First-principles data

At the r2SCAN level, Ga3Pt2MgCa2 (Cm) shows a bulk modulus of 64 GPa.
At the r2SCAN+rVV10 level, Mn3Y2Te3O18 (R-3c) shows a bulk modulus of 128 GPa.
At the MACE-MPA-0 (machine-learned potential) level, HfZrIn (P4/nmm) shows a bulk modulus of 96 GPa.
According to r2SCAN+rVV10, ReO2 (Pbcn) has a bulk modulus of 299 GPa.
According to PET-OMat-S (machine-learned potential), Sn4Co2Ag (R-3m) has a bulk modulus of 81 GPa.
According to r2SCAN, AgAsF6 (R-3) has a bulk modulus of 16 GPa.
According to r2SCAN+rVV10, La4SnTe3 (I4/mmm) has a bulk modulus of 58 GPa.
At the r2SCAN level, W2V2TaSi10 (I4/mmm) shows a bulk modulus of 206 GPa.
According to r2SCAN+U, FeMg2BiO6 (R3) has a bulk modulus of 160 GPa.
At the r2SCAN level, Sn2RhCa8 (C2/m) shows a bulk modulus of 31 GPa.
According to r2SCAN, Ru2MgSi (Fm-3m) has a bulk modulus of 212 GPa.
According to r2SCAN+rVV10, BiMnK (P4/nmm) has a bulk modulus of 25 GPa.
According to r2SCAN, V-phase Ni4Nb4Si7 has a bulk modulus of 211 GPa.
At the r2SCAN level, Ga4Ag6Sr (P-6m2) shows a bulk modulus of 77 GPa.
At the r2SCAN level, AlPdNiZr (P-3m1) shows a bulk modulus of 158 GPa.
According to r2SCAN+U, TiCr7O12 (P1) has a bulk modulus of 228 GPa.
At the r2SCAN level, Rh6MoW (P-6m2) shows a bulk modulus of 305 GPa.
At the MACE-MPA-0 (machine-learned potential) level, Ru2CuNi (Pmm2) shows a bulk modulus of 212 GPa.
At the r2SCAN level, WAl2O6 (P-31m) shows a bulk modulus of 270 GPa.
According to PBEsol, Pt3Sc2Ca (P4/mmm) has a bulk modulus of 112 GPa.
At the r2SCAN+U level, CrCoLa2O6 (R-3) shows a bulk modulus of 188 GPa.
At the r2SCAN level, Be5Fe (F-43m) shows a bulk modulus of 127 GPa.
At the r2SCAN+U level, brannerite-type V2MnO6 shows a bulk modulus of 80 GPa.
At the PBEsol level, BiAgSr (F-43m) shows a bulk modulus of 45 GPa.
At the MACE-MPA-0 (machine-learned potential) level, Sn2Ge3S2Se3 (R3m) (remark: doubtful: the cell is unstable against strain in DFT) shows a bulk modulus of 28 GPa.
According to r2SCAN, Mg3Rh4Ga (R-3m) has a bulk modulus of 148 GPa.
At the r2SCAN level, La5SnGe2 (I4/mcm) shows a bulk modulus of 46 GPa.
At the r2SCAN+rVV10 level, C24H32CdN4O14S2 (P-1) shows a bulk modulus of 19 GPa.
At the r2SCAN level, AlCuZr2 (Fm-3m) shows a bulk modulus of 118 GPa.
According to r2SCAN, Co2Fe8Ge (C2/m) has a bulk modulus of 174 GPa.
At the r2SCAN level, Mg3Rh3Sb (R-3m) shows a bulk modulus of 120 GPa.
According to r2SCAN, SnTi2La (Cmcm) has a bulk modulus of 72 GPa.